Crystal & Symmetry & Case & Theory & Result \\
\hline
tetragonal ordered CaZn$_{2}$In$_{0.5}$Al$_{1.5}$ & P$\bar{4}$m2 & - & r²SCAN & average net Bader charge per Ca atom 1.39 e; average net Bader charge per Zn atom -1.04 e; average net Bader charge per In atom -0.34 e; average net Bader charge per Al atom 0.57 e \\
tetragonal MgCoRuP$_{2}$ & I$\bar{4}$m2 & - & r²SCAN & interband contribution to ε$_{2}$ at 3 eV 9.4; interband contribution to ε$_{2}$ at 5 eV 11 \\
tetragonal CoCu$_{5}$ & P4/mmm & +0.75% uniaxial deformation along [001] & r²SCAN & lowest Γ-point phonon frequency excluding acoustic modes (imaginary reported as negative) 87.28 1/cm \\
triclinic Na$_{8}$P$_{8}$O$_{24}$·6H$_{2}$O & P$\bar{1}$ & - & r²SCAN & C45 -3.3 GPa; C46 1.6 GPa; C56 0.3 GPa \\
rhombohedral PaHTe$_{2}$ & R3m & - & r2SCAN+rVV10 & closest Pa–H contact distance 2.31 Å; closest Pa–Te contact distance 3.06 Å \\
tetragonal NiGaS$_{2}$ & P$\bar{4}$m2 & - & r²SCAN & shear modulus μ 37.7 GPa; E 99.2 GPa; Poisson's coefficient ν 0.32; density 4.46 g/cc; modulus of hydrostatic compression 89.3 GPa; A$_{U}$ 0.82 \\
hexagonal Ca$_{2}$ZrIr$_{3}$ & P6$_{3}$/mmc & - & r²SCAN & reflectance (λ = 450 nm) 47 %; reflectance (λ = 550 nm) 55 %; reflectance (λ = 633 nm) 56 %; reflectance (λ = 650 nm) 56 % \\
(110) L12 trititanium aluminide surface & Pm$\bar{3}$m & 2 Ti termination above TiAl and, on the other side, TiAl termination above 2 Ti & r²SCAN & surface energy averaged over both terminations 2.20 J/m^2; mean tensile surface stress averaged over in-plane directions 1.2 N/m \\